Simulation summary

## CdSn2As2 in R-3m, +3% shear strain between [11-20] and [1-100]
LAK results
density of electronic states g(E) within roughly 0.2 eV on either side of the Fermi level: 0.257 states/eV per atom

## CrRu2Ir6 in C2/m
GGA-PBEsol results
density of electronic states g(E) within roughly 0.2 eV on either side of the Fermi level: 0.897 states/eV per atom
Voigt–Reuss–Hill shear modulus: 199.1 GPa
isotropic Young's modulus in the Voigt–Reuss–Hill (VRH) scheme: 505.6 GPa
VRH Poisson's ratio: 0.269
longitudinal sound velocity vl (polycrystalline): 5.753 km s⁻¹
shear sound speed (polycrystalline): 3.233 km s⁻¹

## hexagonal Fe3Ir in P6_3/mmc
vdW-DF-cx results
density of electronic states g(E) within roughly 0.2 eV on either side of the Fermi level: 1.200 states/eV per atom

## tetragonal Sr2MgAu in P4/mmm, (110) surface plane, 8.1 Å film
r²SCAN results
remark: doubtful
density of electronic states g(E) within roughly 0.2 eV on either side of the Fermi level: 0.875 states/eV per atom